With r2SCAN+U, we obtain for Ca2VO4 (P21/c, monoclinic) an energy above hull of 45 meV/atom and a density of 3.51 g/cm³.